Calculated properties

Compound  Symmetry  Functional  Electron-phonon coupling λ in r2SCAN
monoclinic Hf5NbC6  C2/m, monoclinic  linear response in r2SCAN  0.34